{"formula": "LaSc3Se6", "sg": "P21/m", "xc": "DFT (r2SCAN)", "elastic constant (C46) [GPa]": -3.3}
{"formula": "Ca2YRuO6", "sg": "C2/m", "xc": "DFT (r2SCAN)", "remark": "not the ground state", "calculated band gap [eV]": 0.9}